Within r2SCAN, trigonal MnCuNaSe₂ (No. 156) is found to have a valence-band hole effective mass within the ab plane of 0.62 m0 and a c-axis hole mass m_h,c of 20 m0.